Crystal, Symmetry, Functional, Result
Pd7Au3Zn2, "Fmmm, No. 69", r2SCAN, energy above the ground-state hull 37 meV/atom; cohesive energy 3.75 eV atom⁻¹; DOS at the Fermi level 0.56 per eV per atom; band value of the electronic specific heat coefficient 15.8 mJ/(mol K²); calculated density 13.25 g/cc; formation enthalpy with spin-orbit coupling -0.263 eV atom⁻¹
CaRhP, "P2_13, No. 198", r2SCAN, energy above the ground-state hull 0.0 meV/atom; cohesive energy 4.79 eV atom⁻¹; DOS at the Fermi level 0.21 per eV per atom; band value of the electronic specific heat coefficient 1.50 mJ/(mol K²); calculated density 4.93 g/cc
AuZn2Sn, Cm, r2SCAN, energy above the ground-state hull 138 meV/atom; cohesive energy 2.42 eV atom⁻¹; DOS at the Fermi level 0.32 per eV per atom; band value of the electronic specific heat coefficient 3.00 mJ/(mol K²); calculated density 9.39 g/cc; formation enthalpy with spin-orbit coupling -0.014 eV atom⁻¹
Sr3Pd8Zn, "R3m, No. 160", r2SCAN, energy above the ground-state hull 90 meV/atom; cohesive energy 3.83 eV atom⁻¹; DOS at the Fermi level 0.66 per eV per atom; band value of the electronic specific heat coefficient 18.6 mJ/(mol K²); calculated density 8.42 g/cc
Sc3Pd2Al3, P-62m, r2SCAN, energy above the ground-state hull 107 meV/atom; cohesive energy 4.58 eV atom⁻¹; DOS at the Fermi level 0.60 per eV per atom; band value of the electronic specific heat coefficient 11.36 mJ/(mol K²); calculated density 4.81 g/cc
La2Pd6Al, "P-3m1, No. 164", r2SCAN, energy above the ground-state hull 11 meV/atom; cohesive energy 4.89 eV atom⁻¹; DOS at the Fermi level 0.26 per eV per atom; band value of the electronic specific heat coefficient 5.58 mJ/(mol K²); calculated density 9.16 g/cc
MnAu5, P4/mmm, r2SCAN, energy above the ground-state hull 45 meV/atom; cohesive energy 3.51 eV atom⁻¹; DOS at the Fermi level 0.31 per eV per atom; band value of the electronic specific heat coefficient 4.38 mJ/(mol K²); calculated density 16.71 g/cc; formation enthalpy with spin-orbit coupling -0.123 eV atom⁻¹
Zr3InN, "C2/m, No. 12", r2SCAN, energy above the ground-state hull 75 meV/atom; cohesive energy 5.84 eV atom⁻¹; DOS at the Fermi level 0.37 per eV per atom; band value of the electronic specific heat coefficient 4.35 mJ/(mol K²); calculated density 7.07 g/cc
Bi3S4, "C2/m, No. 12", r²SCAN+rVV10, energy above the ground-state hull 141 meV/atom; cohesive energy 3.14 eV atom⁻¹; DOS at the Fermi level 0.29 per eV per atom; band value of the electronic specific heat coefficient 4.83 mJ/(mol K²); calculated density 6.47 g/cc; formation enthalpy with spin-orbit coupling -0.203 eV atom⁻¹
Ni5RhSe8, "F-43m, No. 216", r2SCAN, energy above the ground-state hull 36 meV/atom; cohesive energy 3.85 eV atom⁻¹; DOS at the Fermi level 0.43 per eV per atom; band value of the electronic specific heat coefficient 14.1 mJ/(mol K²); calculated density 6.83 g/cc
Zr4CoRu3, "P4/mmm, No. 123", r2SCAN, energy above the ground-state hull 7 meV/atom; cohesive energy 6.41 eV atom⁻¹; DOS at the Fermi level 0.38 per eV per atom; band value of the electronic specific heat coefficient 7.20 mJ/(mol K²); calculated density 8.80 g/cc
LaScHfIr2, "I-4m2, No. 119", r2SCAN, energy above the ground-state hull 46 meV/atom; cohesive energy 6.60 eV atom⁻¹; DOS at the Fermi level 0.72 per eV per atom; band value of the electronic specific heat coefficient 8.50 mJ/(mol K²); calculated density 11.16 g/cc; formation enthalpy with spin-orbit coupling -0.884 eV atom⁻¹
LaCoNi2, "R3m, No. 160", r2SCAN, energy above the ground-state hull 96 meV/atom; cohesive energy 4.60 eV atom⁻¹; DOS at the Fermi level 0.55 per eV per atom; band value of the electronic specific heat coefficient 5.16 mJ/(mol K²); calculated density 7.45 g/cc
TiTa4Nb, "P-3m1, No. 164", r2SCAN, energy above the ground-state hull 40 meV/atom; cohesive energy 7.12 eV atom⁻¹; DOS at the Fermi level 1.35 per eV per atom; band value of the electronic specific heat coefficient 19.14 mJ/(mol K²); calculated density 13.38 g/cc; formation enthalpy with spin-orbit coupling 0.029 eV atom⁻¹
Mo2Ni8Pd, "C2/m, No. 12", r2SCAN, energy above the ground-state hull 87 meV/atom; cohesive energy 4.74 eV atom⁻¹; DOS at the Fermi level 1.06 per eV per atom; band value of the electronic specific heat coefficient 27.4 mJ/(mol K²); calculated density 9.81 g/cc
BaCu2P2, "I4/mmm, No. 139", r2SCAN, energy above the ground-state hull 77 meV/atom; cohesive energy 3.90 eV atom⁻¹; DOS at the Fermi level 0.13 per eV per atom; band value of the electronic specific heat coefficient 1.50 mJ/(mol K²); calculated density 6.03 g/cc
HfZrTiPd4As4, "Pm, No. 6", r2SCAN, energy above the ground-state hull 13 meV/atom; cohesive energy 4.90 eV atom⁻¹; DOS at the Fermi level 0.14 per eV per atom; band value of the electronic specific heat coefficient 3.6 mJ/(mol K²); calculated density 8.91 g/cc; formation enthalpy with spin-orbit coupling -0.837 eV atom⁻¹
VFeZn2, "I4/mmm, No. 139", r2SCAN, energy above the ground-state hull 47 meV/atom; cohesive energy 3.13 eV atom⁻¹; DOS at the Fermi level 0.47 per eV per atom; band value of the electronic specific heat coefficient 4.48 mJ/(mol K²); calculated density 7.49 g/cc
Sc6Pd2S, "P2_1/c, No. 14", r2SCAN, energy above the ground-state hull 77 meV/atom; cohesive energy 4.76 eV atom⁻¹; DOS at the Fermi level 0.94 per eV per atom; band value of the electronic specific heat coefficient 19.89 mJ/(mol K²); calculated density 4.49 g/cc
YAgSn2, P4/mmm, r2SCAN, energy above the ground-state hull 65 meV/atom; cohesive energy 3.81 eV atom⁻¹; DOS at the Fermi level 0.41 per eV per atom; band value of the electronic specific heat coefficient 3.92 mJ/(mol K²); calculated density 7.68 g/cc; formation enthalpy with spin-orbit coupling -0.434 eV atom⁻¹
CaAuZnSi2, "I-4m2, No. 119", r2SCAN, energy above the ground-state hull 10 meV/atom; cohesive energy 3.73 eV atom⁻¹; DOS at the Fermi level 0.20 per eV per atom; band value of the electronic specific heat coefficient 2.40 mJ/(mol K²); calculated density 6.56 g/cc; formation enthalpy with spin-orbit coupling -0.476 eV atom⁻¹
V12GaAs3, Pmmm, r2SCAN, energy above the ground-state hull 13 meV/atom; cohesive energy 4.67 eV atom⁻¹; DOS at the Fermi level 1.01 per eV per atom; band value of the electronic specific heat coefficient 38.1 mJ/(mol K²); calculated density 7.15 g/cc
La8AsP3Te4, "R-3m, No. 166", r²SCAN+rVV10, energy above the ground-state hull 1 meV/atom; cohesive energy 5.51 eV atom⁻¹; DOS at the Fermi level 0.44 per eV per atom; band value of the electronic specific heat coefficient 16.5 mJ/(mol K²); calculated density 6.04 g/cc; formation enthalpy with spin-orbit coupling -1.909 eV atom⁻¹
Y3MgRh2, "P4/mmm, No. 123", r2SCAN, energy above the ground-state hull 47 meV/atom; cohesive energy 4.78 eV atom⁻¹; DOS at the Fermi level 0.56 per eV per atom; band value of the electronic specific heat coefficient 7.98 mJ/(mol K²); calculated density 6.08 g/cc